DFT results

compound  symmetry  method  remark  result
orthorhombic InZnPdRh  #35  PBEsol  -  unit-cell volume (Z = 2) 120.1 Å³
B2 RhFe  Pm-3m  TM  -  unit cell volume (2 atoms) 26.42 Å³; volume per atom 13.21 Å³
monoclinic Al$_2$Ba$_2$S$_5$  #15  r2SCAN+rVV10  -  unit-cell volume (72 atoms) 1842 Å³; volume per atom 25.58 Å³
tetragonal IrLaGe$_3$  #107  r2SCAN  -  cell volume V 199.9 Å³; number of atoms in the cell 10
Mg6SnPbNF  F-43m  LDA  -  unit cell volume (40 atoms) 688.5 Å³
monoclinic SnHfS$_2$Se$_2$  #10  PET-OMat-S+D3(BJ) (machine-learned potential)  -  unit cell volume (Z = 1) 142.4 Å³; volume per atom 23.74 Å³
tetragonal Zr$_2$SrBaO$_6$  #123  SevenNet-0+D3(BJ) (machine-learned potential)  -  volume of the conventional unit cell 148.5 Å³; number of formula units Z 1
orthorhombic Mo$_3$Fe$_2$O$_8$  #36  r2SCAN+U  -  conventional cell volume 586.0 Å³; number of formula units Z 4
tetragonal Al$_3$Cr$_4$Hf  #123  HSE06  doubtful: it relaxed to a cell whose proportions differ from the given one's by over 8%  unit-cell volume 125.5 Å³; number of formula units Z 1
trigonal InLi$_6$Ba$_2$  #164  PET-OMat-S (machine-learned potential)  -  unit cell volume 258.9 Å³; number of formula units Z 1
tetragonal Lu$_2$PN$_2$  #139  MACE-MPA-0 (machine-learned potential)  -  cell volume (Z = 2) 175.1 Å³
tetragonal MnFe$_2$Si  #123  r2SCAN  -  unit cell volume (4 atoms) 46.56 Å³